We ran r2SCAN+SOC on Tl₂AlGaS₄ in I4̄2m and found that its volume of the conventional unit cell is 396.2 Å³ and its number of atoms in the cell is 16.

When CaBeZn2S4 in I-42m is calculated with DFT (PBEsol), the volume of the unit cell (16 atoms) is 315.5 Å³.

We ran DFT (PBEsol) on YIn2N3 in P-3m1 and found that its unit-cell volume is 78.75 Å³, its number of atoms in the cell is 6 and its volume per atom is 13.13 Å³.

When UAs in Pm3̄m is calculated with DFT (r2SCAN), the cell volume (2 atoms) is 44.38 Å³.

When NiMnGeO4 in Imma is calculated with r2SCAN+U, the volume of the unit cell (Z = 4) is 296.2 Å³.

We ran DFT (PBEsol) on Nb₂BSb in P6₃/mmc and found that its volume of the conventional unit cell is 128.8 Å³, its number of formula units Z is 2 and its volume per atom is 16.10 Å³.

We ran DFT (r2SCAN) on SnSiGe2 in P63mc and found that its unit-cell volume is 201.2 Å³ and its number of formula units Z is 2.

We ran MACE-MPA-0 (machine-learned potential) on LiAgB2O4 in I-4 and found that its cell volume is 141.7 Å³, its number of formula units Z is 2 and its volume per atom is 8.859 Å³.

We ran DFT (r2SCAN) on CaPd₅Ge₂ in Immm and found that its unit cell volume is 276.8 Å³ and its number of atoms in the cell is 16.

We ran r2SCAN+D3(BJ) on Cs₂MgI₂Cl₂ in I4/mmm and found that its unit-cell volume is 509.7 Å³, its number of formula units Z is 2 and its volume per atom is 36.41 Å³.

When Sn₇C in P4̄3m is calculated with DFT (r2SCAN), the cell volume (Z = 1) is 237.9 Å³ and the volume per atom is 29.74 Å³.

We ran DFT (r2SCAN) on WTe3O12 in P-1 and found that its volume of the unit cell (Z = 1) is 188.6 Å³.

When TbNi₂B₂C in I4/mmm is calculated with DFT (r2SCAN), the volume of the conventional unit cell is 129.2 Å³ and the number of atoms in the cell is 12.

When Ta₅WCo₆ in Immm is calculated with hybrid DFT (HSE06) (remark: doubtful: a missing or small moment may come from starting with too little spin, or none), the unit cell volume (Z = 2) is 328.4 Å³.

We ran MACE-MPA-0 (machine-learned potential) on wurtzite AlAs in P6₃mc and found that its conventional cell volume is 94.04 Å³ and its number of atoms in the cell is 4.

When CSi₂ in P3m1 is calculated with DFT (PBE), the cell volume V is 155.1 Å³ and the number of formula units Z is 4.

When ScCuIn in P6₃/mmc is calculated with hybrid DFT (HSE06), the conventional cell volume (Z = 2) is 114.3 Å³ and the volume per atom is 19.05 Å³.

We ran DFT-LDA on Sc₄Cu₃Ag in Im3̄m and found that its volume of the unit cell is 266.1 Å³ and its number of atoms in the cell is 16.

We ran PBE+D3(BJ) on SbVSe₄ in P6̄m2 and found that its volume of the unit cell (Z = 1) is 133.7 Å³.

We ran DFT (r2SCAN) on SrPd in Cmcm and found that its unit cell volume is 217.0 Å³ and its number of atoms in the cell is 8.

We ran DFT (PBEsol) on Au2AgSn2 in P3m1 and found that its cell volume (5 atoms) is 108.8 Å³.

When RbLiZnO₂ in I4̄m2 is calculated with DFT (r2SCAN), the unit cell volume (10 atoms) is 139.9 Å³.

When RhGe in Pnma is calculated with PET-MAD-S 1.6 (machine-learned potential), the volume of the unit cell is 122.2 Å³, the number of atoms in the cell is 8 and the volume per atom is 15.28 Å³.

When Y₂PtAg in P4/mmm is calculated with r2SCAN+SOC, the cell volume is 89.58 Å³, the number of formula units Z is 1 and the volume per atom is 22.40 Å³.